Computed values

## Li5CrBr4Cl4 (space group Cmmm)
r2SCAN+U results
energy above the hull (EAH): 12 meV atom⁻¹
density ρ: 3.12 g cm⁻³

## orthorhombic KH$_{2}$PO$_{4}$
r²SCAN results
energy above the hull (EAH): 0.0 meV atom⁻¹
atomization energy per atom: 4.50 eV atom⁻¹
density ρ: 2.33 g cm⁻³
experiment: KH2PO4 (phase not stated): density 2338 kg/m³ (single crystal, tetragonal -42m)

## MnOSe (space group Pnma)
r2SCAN+rVV10 results
energy above the hull (EAH): 141 meV atom⁻¹
atomization energy per atom: 4.27 eV atom⁻¹
density ρ: 5.31 g cm⁻³

## La$_{4}$O$_{4}$Te$_{3}$ (space group Amm2)
r²SCAN results
energy above the hull (EAH): 53 meV atom⁻¹
atomization energy per atom: 6.03 eV atom⁻¹
density ρ: 6.43 g cm⁻³
ΔE$_{f}$ with SOC: -2.946 eV atom⁻¹